Simulation summary

Q: What does r²SCAN give for Ga7NAs6 (No. 160) (on the lattice of Ga7NP6)?
A: The mean distance to the nearest neighbour is 2.268 Å and the mean distance from the As site to its 4 nearest neighbours is 2.341 Å.

Task: estimate the r²SCAN result for YAlN2 (No. 156) (-1.5% biaxial strain in the (10-10) plane, other dimensions held).
Answer: mean distance to the nearest neighbour 1.958 Å, shortest distance from Y to its first shell of neighbours 2.131 Å and longest distance from Y to its first shell of neighbours 2.317 Å

Task: estimate the GGA-PBEsol result for NbV3 (No. 129) (on the lattice of HfV3).
Answer: mean distance to the nearest neighbour 2.640 Å and mean distance from the Nb site to its 13 nearest neighbours 2.944 Å

Task: estimate the r²SCAN result for Mo3Al4 (No. 139) (on the lattice of Cr3Al4).
Answer: mean distance to the nearest neighbour 2.581 Å and mean distance from the Mo site to its first shell of neighbours 2.609 Å